PBEsol run on orthorhombic BaNiAs (Cmce) finished: magnetic moment = 0.00 μB per formula unit
r²SCAN run on α-MoB finished: magnetic moment = 0.00 μB per formula unit
PBE run on orthorhombic DyRuB2 (Pnma) (remark: 4f moments left out) finished: magnetic moment = 0.00 μB per formula unit
r2SCAN+rVV10 run on hexagonal BeWH4CO4 (P63mc) finished: magnetic moment = 0.00 μB per formula unit
r2SCAN-L run on MnRhF6 (R-3) (remark: not the ground state) finished: magnetic moment = 4.0 μB per formula unit
r2SCAN+rVV10 run on tetragonal Na4Ag2MnCl8 (P4/nmm) finished: magnetic moment = 0.00 μB per formula unit
r²SCAN run on Ti4Pd3Pt (Pmmm) finished: magnetic moment = 2.81 μB per formula unit
r²SCAN run on tetragonal Sr2Sb (P4/nmm) finished: magnetic moment = 0.00 μB per formula unit